When La3CoBi [I4/mcm] is calculated with r²SCAN, the volume of the unit cell (Z = 4) is 605.8 Å³.
When tetragonal Nb8Si [I4/mmm] is calculated with mBEEF, the volume of the unit cell is 307.1 Å³ and the number of formula units Z is 2.
When ilmenite (FeTiO3) is calculated with PBE0, the volume of the unit cell (hexagonal axes) is 315.3 Å³, the number of formula units Z is 6 and the volume per atom is 10.51 Å³.
When tetragonal Ca2CdZnO4 [P4/mmm] is calculated with optB88-vdW, the volume of the unit cell is 103.6 Å³ and the number of formula units Z is 1.
We ran r²SCAN+rVV10 on PdNpI6 [C2/m] and found that its volume of the unit cell is 625.6 Å³ and its number of formula units Z is 2.
When trigonal Ga3AlN2P2 [P3m1] is calculated with MACE-MPA-0 (machine-learned potential), the volume of the unit cell is 125.0 Å³ and the number of formula units Z is 1.
When orthorhombic BaSrAl2Si2N6 [Pmc21] is calculated with HSE06, the volume of the unit cell is 297.8 Å³ and the number of formula units Z is 2.
We ran r²SCAN on tetragonal Cr2Co5Ir [I4/mmm] and found that its volume of the unit cell (16 atoms) is 188.0 Å³ and its volume per atom is 11.75 Å³.
We ran r²SCAN on trigonal Au2Ti4N3 [P-3m1] and found that its volume of the unit cell (9 atoms) is 109.0 Å³.
We ran rev-vdW-DF2 on rhombohedral NH3OF4 [R3] and found that its volume of the unit cell (hexagonal axes, Z = 3) is 369.9 Å³ and its volume per atom is 13.70 Å³.
We ran r²SCAN+SOC on V2Ru3Ir3 [P-6m2] and found that its volume of the unit cell (8 atoms) is 108.8 Å³.
We ran r²SCAN on KNi3Bi5 [P6/mmm] and found that its volume of the unit cell (Z = 1) is 242.5 Å³.